[DFT (PBEsol)] Be3Zn3Te4Se2 [P1] (remark: doubtful: it relaxed to a cell whose proportions differ from the given one's by over 8%): CBM effective mass = 0.32 m_0
[DFT (r2SCAN)] AcCoN₃ [C2/m, No. 12]: CBM effective mass = 1.70 m_0
[r2SCAN+U] LiMgCrO₄ [Cmcm, No. 63]: CBM effective mass = 11.00 m_0
[MVS] Li2O [Pnma], at 4 GPa: CBM effective mass = 0.98 m_0
[r2SCAN+rVV10] RbAgAuCl₆ [P1, No. 1]: CBM effective mass = 6.80 m_0
[rev-vdW-DF2] Cs₄TeHI [I4mm, No. 107]: CBM effective mass = 0.35 m_0
[r2SCAN+rVV10] K₂AgYCl₆ [P2₁/c, No. 14]: CBM effective mass = 0.99 m_0
[DFT (r2SCAN)] Tl2Cu2PuS4 [C2/m]: CBM effective mass = 5.30 m_0